formula & space group & case & functional & δIS (Ru, rel. to Ru metal) [mm/s] & Ru Mössbauer quadrupole coupling constant e²qQ [mm/s] & EFG Vzz (Ru) [×10²¹ V/m²] & EFG asymmetry parameter η at the Ru site \\
\hline
LiSrRuF₆ & P312 & 99Ru Mössbauer parameters & DFT (r2SCAN) & -0.76 & 1.55 & 20.0 & 0.00 \\
Mg3RuAg2In3 & P-62m & 99Ru Mössbauer spectrum & DFT (r2SCAN) & -0.64 & 0.24 & 3.04 & 0.00 \\
Y₆RuZn₅ & Cmmm & 99Ru Mössbauer parameters & DFT (r2SCAN) & 0.00 & 0.11 & 1.40 & 0.54 \\
Sr₅Ru₂N₆ & C2/c & 99Ru Mössbauer parameters & DFT (r2SCAN) & 0.20 & -0.42 & -5.40 & 0.92 \\
PbRuCl6 & C2/m & 99Ru Mössbauer spectrum & r2SCAN+rVV10 & -0.39 & 1.21 & 15.7 & 0.87 \\
URuS₃ & Pnma & 99Ru Mössbauer parameters & DFT (r2SCAN) & -0.68 & -0.52 & -6.73 & 0.40 \\
Ba₂LuRuO₆ & Fm-3m & 99Ru Mössbauer parameters & DFT (r2SCAN) & 0.06 & 0.00 & 0.006 & 0.00 \\
LaRuRhSi₂ & I-4m2 & 99Ru Mössbauer parameters & DFT (r2SCAN) & -0.31 & 0.01 & 0.148 & 0.00 \\
Mg3RuRh2In3 & P-62m & 99Ru Mössbauer spectrum & DFT (r2SCAN) & -0.53 & -0.38 & -4.94 & 0.00 \\
Yb₂RuB₆ & Pbam & 99Ru Mössbauer parameters & DFT (r2SCAN) & -0.18 & -0.27 & -3.48 & 0.23 \\
Ba2RuF8 & C2/m & 99Ru Mössbauer spectrum & DFT (r2SCAN) & -0.34 & 1.27 & 16.4 & 0.03 \\
Y₅RuIn₄ & P4/mmm & 99Ru Mössbauer parameters & DFT (r2SCAN) & -0.12 & 0.40 & 5.11 & 0.00 \\
RuBr₄ & P2/m & 99Ru Mössbauer parameters & r2SCAN+rVV10 & -0.47 & 0.49 & 6.34 & 0.43 \\
ScRu₄Ge₃ & I4/mmm & 99Ru Mössbauer parameters & DFT (r2SCAN) & -0.59 & -0.10 & -1.33 & 0.48 \\
Sc₄Ni₃Ru & P4/mmm & 99Ru Mössbauer parameters & DFT (r2SCAN) & -0.03 & 0.38 & 4.93 & 0.00 \\
NiRuTeO₆ & P-31c & 99Ru Mössbauer parameters & DFT (r2SCAN) & -0.20 & 0.24 & 3.10 & 0.00 \\
ScTaRu₂ & P4/mmm & 99Ru Mössbauer parameters & DFT (r2SCAN) & -0.06 & 0.12 & 1.57 & 0.35 \\
CaRu₂CP & Cmcm & 99Ru Mössbauer parameters & DFT (r2SCAN) & -0.25 & -0.58 & -7.47 & 0.89 \\
ScZrRuGa & P4mm & 99Ru Mössbauer parameters & DFT (r2SCAN) & -0.04 & 0.21 & 2.75 & 0.00 \\
Fe6CoRu & R-3m & 99Ru Mössbauer spectrum & DFT (r2SCAN) & -0.07 & -0.02 & -0.28 & 0.00 \\